DFT results

| crystal | symmetry | functional | remark | net moment per formula unit [μB] |
|---|---|---|---|---|
| ScTiAg4 | #123 | LDA | other calculations of this phase find no net moment | 0.53 |